First-principles data

MnVO₄ (Cmcm, orthorhombic); r²SCAN+U; cell volume 287.8 Å³; number of atoms in the cell 24; volume per atom 11.99 Å³
NiSO₄ (Cmcm, orthorhombic); r²SCAN+rVV10; volume of the conventional unit cell 250.6 Å³; number of atoms in the cell 24
Ni3SO6 (R3); PBE (remark: not the ground state); unit cell volume (hexagonal axes, Z = 3) 285.5 Å³
KAc₃GeTe₃ (P2₁/m, monoclinic); r²SCAN+rVV10; unit cell volume 608.6 Å³; number of atoms in the cell 16
HgPb2Cl4 (C2/m); MACE-MPA-0 (machine-learned potential) (remark: doubtful: it relaxed to a cell whose proportions differ from the given one's by over 8%); unit-cell volume 586.8 Å³; number of formula units Z 2; volume per atom 41.91 Å³
RbFeIO₆ (C2, monoclinic); r²SCAN+U; unit-cell volume (Z = 2) 288.7 Å³
Na₂VS₂F (C2/m, monoclinic); MACE-MPA-0 (machine-learned potential); volume of the unit cell (12 atoms) 201.4 Å³
SnZn₄S₃Se₂ (Imm2, orthorhombic); r2SCAN; unit-cell volume (20 atoms) 462.1 Å³